Crystal & Space group & Case & Theory & Remark & Highest power factor over relaxation time (300 K) [×10¹⁰ W/(m K² s)] & Highest power factor over relaxation time (600 K) [×10¹⁰ W/(m K² s)] & Highest power factor over relaxation time (900 K) [×10¹⁰ W/(m K² s)] \\
\hline
Cu5YBa2S6 & C2/m & hole carriers & r2SCAN + spin-orbit coupling & The undoped crystal's own electrons and holes change the coefficient by 10 μV/K or more up to 10¹⁸ per cm³ at 900 K, and the second set's often at heavier doping and lower temperature too. Those values hang on the gap, and on giving electrons and holes the same relaxation time. r2SCAN usually makes a gap too narrow. HSE06 gives these bands a gap of 1.83 eV & 5.2 & 14 & 22 \\